PrAuSb<sub>2</sub> (space group P4/nmm, #129) by r2SCAN+rVV10 => volume of the unit cell (Z = 2) 204.0 Å³
Li<sub>5</sub>Pd<sub>2</sub>As (space group P4/mmm, #123) by DFT-r2SCAN => cell volume V (Z = 1) 109.8 Å³
wurtzite BeTe (space group P6<sub>3</sub>mc, #186) by GFN1-xTB (tight binding) => unit cell volume (4 atoms) 85.66 Å³
NiAs-type MgTe (space group P63/mmc) by DFT-r2SCAN => volume of the unit cell (4 atoms) 105.0 Å³
Mg<sub>6</sub>HgS<sub>6</sub>Se (space group R3m, #160) by DFT-r2SCAN => volume of the unit cell (hexagonal axes) 992.9 Å³, number of formula units Z 3
Zr4S7Se (space group R3m) by DFT-r2SCAN => unit cell volume (hexagonal axes, 36 atoms) 871.6 Å³
AuAgCl<sub>6</sub> (space group R-3, #148) by BEEF-vdW => unit cell volume (hexagonal axes, Z = 3) 626.6 Å³
K2Ti(BO3)2 (space group P-3m1) by r2SCAN+rVV10 => unit cell volume 138.8 Å³, number of atoms in the cell 11